Within LDA, vacancy-ordered double perovskite rubidium hexaiodoplatinate is found to have a cell volume V of 1282 Å³, a number of formula units Z of 4 and a volume per atom of 35.61 Å³.
H4P2O3Cl2 [P1] was studied in r2SCAN+D3, where its cell volume V equals 180.5 Å³ and its number of atoms in the cell equals 11.